Formula  Symmetry  Method  Result
Al2In2LaY  #164  r2SCAN meta-GGA  E_f -0.56 eV atom⁻¹
IrMnRuSn (110)  #216  RPBE  DFT-RPBE adsorption energy E_ads of N -0.21 eV; DFT-RPBE adsorption energy E_ads of O 0.23 eV; difference in energy of adsorption (N minus O) at the GGA-RPBE level -0.44 eV
As2GaIn4P3  #44  HSE06 hybrid DFT  computed electronic band gap 1.03 eV
Ca4Au3Al  Pmm2  r2SCAN meta-GGA  ρλ along the worst axis 29.8 ×10⁻¹⁶ Ω m²